DFT results

DFT-r2SCAN predicts that CoSbTe (P2/m) has a ρ × λ (worst axis) of 95.3 ×10⁻¹⁶ Ω m² and a current spin polarization of 37 %.